Simulation summary

r²SCAN gives Ce6 Mg23 P1 [Fm-3m] a modulus of elasticity in shear of 25.4 GPa, a Young's modulus of 62.9 GPa, a transverse contraction ratio of 0.24, a density of 3.09 g cm⁻³, a B of 40.0 GPa and a universal anisotropy index A^U of 0.37.
r²SCAN predicts that SrMnAl3 [Pm-3m] has a modulus of elasticity in shear of 41.4 GPa, a Young's modulus of 99.2 GPa, a transverse contraction ratio of 0.20, a density of 3.52 g cm⁻³, a B of 54.7 GPa and a universal anisotropy index A^U of 3.0.
r2SCAN+U+rVV10 predicts that FeSeBr7 [Pc] has a modulus of elasticity in shear of 4.3 GPa, a Young's modulus of 11.4 GPa, a transverse contraction ratio of 0.33, a density of 3.82 g cm⁻³, a B of 10.9 GPa and a universal anisotropy index A^U of 1.7.
r²SCAN gives Au1 Pd1 Sc2 [P4/mmm] a modulus of elasticity in shear of 37.8 GPa, a Young's modulus of 103 GPa, a transverse contraction ratio of 0.36, a density of 8.76 g cm⁻³, a B of 119 GPa and a universal anisotropy index A^U of 0.19.
r²SCAN gives Mo4 V1 W8 [R-3m] a modulus of elasticity in shear of 142 GPa, a Young's modulus of 368 GPa, a transverse contraction ratio of 0.29, a density of 15.6 g cm⁻³, a B of 296 GPa and a universal anisotropy index A^U of 0.10.
r²SCAN gives Ba1 Nb2 O8 Zr1 [P-3m1] a modulus of elasticity in shear of 23.3 GPa, a Young's modulus of 62.4 GPa, a transverse contraction ratio of 0.34, a density of 4.12 g cm⁻³, a B of 63.7 GPa and a universal anisotropy index A^U of 0.66.
r²SCAN predicts that Br1 Mo1 S1 [F-43m] has a modulus of elasticity in shear of 36.6 GPa, a Young's modulus of 90.8 GPa, a transverse contraction ratio of 0.24, a density of 5.48 g cm⁻³, a B of 58.4 GPa and a universal anisotropy index A^U of 0.25.
LAK gives chalcopyrite zinc silicon diphosphide a modulus of elasticity in shear of 62 GPa and a Young's modulus of 153 GPa.
r²SCAN gives Mo2 N5 Sr2 [Pmm2] a modulus of elasticity in shear of 45.6 GPa, a Young's modulus of 118 GPa, a transverse contraction ratio of 0.30, a density of 5.24 g cm⁻³, a B of 88.1 GPa and a universal anisotropy index A^U of 1.1.
r²SCAN gives Sn2 Sr3 [P4_32_12] a modulus of elasticity in shear of 18.3 GPa, a Young's modulus of 46.1 GPa, a transverse contraction ratio of 0.26, a density of 4.70 g cm⁻³, a B of 31.9 GPa and a universal anisotropy index A^U of 0.71.
r²SCAN gives ordered Mg0.2Cd0.8O [I4/mmm] a modulus of elasticity in shear of 59.2 GPa, a Young's modulus of 157 GPa, a transverse contraction ratio of 0.33, a density of 7.39 g cm⁻³, a B of 150 GPa and a universal anisotropy index A^U of 0.00.
r²SCAN gives N3 S1 Zr4 [P6_3/mmc] a modulus of elasticity in shear of 131 GPa, a Young's modulus of 329 GPa, a transverse contraction ratio of 0.25, a density of 6.79 g cm⁻³, a B of 219 GPa and a universal anisotropy index A^U of 0.14.
r²SCAN predicts that Ba1 C4 Mg3 O12 [R32] has a modulus of elasticity in shear of 41.6 GPa, a Young's modulus of 109 GPa, a transverse contraction ratio of 0.31, a density of 3.43 g cm⁻³, a B of 92.9 GPa and a universal anisotropy index A^U of 0.97.
r2SCAN+rVV10 predicts that Nb1 S4 Tl3 [I-43m] has a modulus of elasticity in shear of 6.8 GPa, a Young's modulus of 18.9 GPa, a transverse contraction ratio of 0.39, a density of 6.22 g cm⁻³, a B of 27.8 GPa and a universal anisotropy index A^U of 11.
r²SCAN gives lanthanum dioxycarbonate (La2O2(CO3)) [C2/c] a modulus of elasticity in shear of 49 GPa and a Young's modulus of 130 GPa.
r²SCAN gives Ru1 Y3 Zn2 [P4/mmm] a modulus of elasticity in shear of 38.7 GPa, a Young's modulus of 99.6 GPa, a transverse contraction ratio of 0.29, a density of 6.38 g cm⁻³, a B of 76.9 GPa and a universal anisotropy index A^U of 0.14.
r²SCAN gives BaNiGe3 [Cmcm] a modulus of elasticity in shear of 41.6 GPa, a Young's modulus of 105 GPa, a transverse contraction ratio of 0.26, a density of 6.71 g cm⁻³, a B of 71.1 GPa and a universal anisotropy index A^U of 0.33.
r2SCAN+rVV10 predicts that Be4VS5 [P3m1] has a modulus of elasticity in shear of 59 GPa and a Young's modulus of 146 GPa.
r2SCAN+rVV10 gives Rb1 Sc1 Te2 [I4/mcm] a modulus of elasticity in shear of 10 GPa and a Young's modulus of 25 GPa.
r²SCAN gives Co2 La1 Zn3 [Pmma] a modulus of elasticity in shear of 44.3 GPa, a Young's modulus of 114 GPa, a transverse contraction ratio of 0.28, a density of 7.57 g cm⁻³, a B of 86.4 GPa and a universal anisotropy index A^U of 0.07.
r²SCAN predicts that Ga1 Sb2 Ti5 [I4/mcm] has a modulus of elasticity in shear of 73.3 GPa, a Young's modulus of 185 GPa, a transverse contraction ratio of 0.26, a density of 6.51 g cm⁻³, a B of 127 GPa and a universal anisotropy index A^U of 0.14.
r²SCAN predicts that potassium lead copper nitrite (K2PbCu(NO2)6) [Fmmm] has a modulus of elasticity in shear of 11.6 GPa, a Young's modulus of 31.4 GPa, a transverse contraction ratio of 0.35, a density of 3.45 g cm⁻³, a B of 34.3 GPa and a universal anisotropy index A^U of 3.1.
r²SCAN gives Cr3 Mo5 [Cmmm] a modulus of elasticity in shear of 117 GPa, a Young's modulus of 300 GPa, a transverse contraction ratio of 0.28, a density of 9.26 g cm⁻³, a B of 225 GPa and a universal anisotropy index A^U of 0.29.
r²SCAN gives Ca1 In1 N1 [P4/nmm] a modulus of elasticity in shear of 49.2 GPa, a Young's modulus of 122 GPa, a transverse contraction ratio of 0.24, a density of 5.12 g cm⁻³, a B of 75.3 GPa and a universal anisotropy index A^U of 0.27.
r2SCAN+rVV10 gives C4H12N2NiO6S2 [P2_1/c] a modulus of elasticity in shear of 14.2 GPa, a Young's modulus of 35.5 GPa, a transverse contraction ratio of 0.25, a density of 2.19 g cm⁻³, a B of 22.2 GPa and a universal anisotropy index A^U of 1.2.
r²SCAN gives Mg4Cu20CdZn15 [R-3m] a modulus of elasticity in shear of 41 GPa and a Young's modulus of 111 GPa.
r²SCAN predicts that CaCo2As2 [I4/mmm] has a modulus of elasticity in shear of 57.6 GPa, a Young's modulus of 143 GPa, a transverse contraction ratio of 0.24, a density of 6.31 g cm⁻³, a B of 89.9 GPa and a universal anisotropy index A^U of 0.39.
r²SCAN predicts that Ca3 Ge1 O9 Si2 [P-1] has a modulus of elasticity in shear of 46.7 GPa, a Young's modulus of 120 GPa, a transverse contraction ratio of 0.29, a density of 3.19 g cm⁻³, a B of 94.4 GPa and a universal anisotropy index A^U of 0.75.
r²SCAN gives In7 Mg4 Sn1 [P-1] a modulus of elasticity in shear of 11.6 GPa, a Young's modulus of 32.1 GPa, a transverse contraction ratio of 0.38, a density of 5.86 g cm⁻³, a B of 45.7 GPa and a universal anisotropy index A^U of 0.17.
r²SCAN gives B1 Hf4 N3 [Pm-3m] a modulus of elasticity in shear of 178 GPa, a Young's modulus of 433 GPa, a transverse contraction ratio of 0.21, a density of 13.1 g cm⁻³, a B of 251 GPa and a universal anisotropy index A^U of 0.07.
r2SCAN+U predicts that Ba3 Fe1 O9 Ru2 [P6_3/mmc] has a modulus of elasticity in shear of 67.0 GPa, a Young's modulus of 172 GPa, a transverse contraction ratio of 0.28, a density of 6.70 g cm⁻³, a B of 131 GPa and a universal anisotropy index A^U of 0.13.
r²SCAN predicts that Ca1 Pd6 Y1 [Fm-3m] has a modulus of elasticity in shear of 40 GPa and a Young's modulus of 109 GPa.